First-principles data

[r2SCAN meta-GGA] amorphous Fe83B10Si7 (remark: a learned potential made the glass): phonon entropy at 300 K = 3.15 k_B per atom, zero-point energy = 44.6 meV per atom
[r2SCAN meta-GGA] amorphous Ca54B24Si15Zr7 (remark: a learned potential made the glass): phonon entropy at 300 K = 3.64 k_B per atom, zero-point energy = 45.2 meV per atom
[r2SCAN+rVV10] a-Zn0.51Si0.3W0.19O1.68 (remark: a learned potential made the glass): phonon entropy at 300 K = 2.43 k_B per atom, zero-point energy = 78.3 meV per atom
[r2SCAN+rVV10] a-Si0.64Na0.27P0.09O1.64 (remark: a learned potential made the glass): phonon entropy at 300 K = 2.00 k_B per atom, zero-point energy = 95.6 meV per atom
[r2SCAN+rVV10] a-SiAlSrOxNy (Si:Al:Sr = 58:33:9, O:N = 73:27) (remark: a learned potential made the glass): phonon entropy at 300 K = 1.66 k_B per atom, zero-point energy = 98.4 meV per atom
[r2SCAN+rVV10] a-HfAlOxNy (Hf:Al = 52:48, O:N = 50:50) (remark: a learned potential made the glass): phonon entropy at 300 K = 2.08 k_B per atom, zero-point energy = 78.7 meV per atom
[r2SCAN+rVV10] amorphous Si78Zr22 oxide (remark: a learned potential made the glass): phonon entropy at 300 K = 1.84 k_B per atom, zero-point energy = 96.7 meV per atom
[r2SCAN+rVV10] a-Ti0.51W0.22Si0.15Nb0.12O2.28 (remark: a learned potential made the glass): phonon entropy at 300 K = 2.16 k_B per atom, zero-point energy = 78.7 meV per atom